Crystal & Symmetry & Case & Theory & Result \\
\hline
SrSn$_{0.75}$Zr$_{0.25}$O$_3$ & Pnma & random substitutional alloy & r2SCAN meta-GGA & mean nearest neighbour distances (Zr–O) 2.09 Å; mean nearest neighbour distances (Sn–O) 2.06 Å \\
Nb0.25Hf0.75B2 & P6/mmm & random alloy & r2SCAN meta-GGA & mean nearest neighbour distances (Nb–B) 2.49 Å; mean nearest neighbour distances (Hf–B) 2.49 Å \\